First-principles data

Q: What does LDA give for post-perovskite CaRhO3?
A: The total spin moment per formula unit is 0.61 μB.

Task: estimate the r2SCAN result for hexagonal BaTiO3.
Answer: total magnetic moment 0.00 μB per formula unit

Task: estimate the r2SCAN result for NaMo3Te3 [P63/m, No. 176].
Answer: magnetic moment 0.00 μB per formula unit

Q: What does r2SCAN give for MnBSbO5 [P3121, No. 152] (remark: another spin order may be lower)?
A: The total magnetic moment is 1.66 μB/formula unit.

Q: What does r²SCAN+D3(BJ) give for NiGa2S4 [P-3m1, No. 164] (remark: not the ground state)?
A: The net magnetic moment is 2.00 μB/formula unit.

Task: estimate the r2SCAN result for Y10C3Sb4 [I4/mmm, No. 139].
Answer: total magnetic moment 0.00 μB per formula unit

Task: estimate the r2SCAN result for CsNaPuF6 [P-31c, No. 163].
Answer: net magnetic moment 4.00 μB per formula unit

Task: estimate the r2SCAN result for LaMgAgZn [F-43m, No. 216].
Answer: magnetic moment 0.00 μB per formula unit